Within r2SCAN, paralstonite Ba$_{0.5}$Ca$_{0.5}$CO$_3$ (temp. 300 K) is found to have a monoisotopic lattice thermal conductivity of 1.5 W/(m·K), a lattice thermal conductivity of a polycrystal with 100 nm grains of 1.3 W/(m·K) and a C$_V$/V of 2.02 MJ/(m³ K).